Calculated properties

| Crystal | Space group | Functional | Result |
|---|---|---|---|
| LiTi2(PO4)3 | R-3c | r2SCAN | cell volume (hexagonal axes) 1314 Å³; number of atoms in the cell 108; volume per atom 12.17 Å³ |
| In<sub>3</sub>GaTe<sub>4</sub> | Cmmm | PBEsol | cell volume V (16 atoms) 449.1 Å³ |
| lanthanum lutetium oxide | P-6m2 | WC | unit cell volume 98.52 Å³; number of atoms in the cell 5 |
| TiCoGe | Cmc2<sub>1</sub> | PET-OMat-S (machine-learned potential) | unit cell volume 169.3 Å³; number of formula units Z 4 |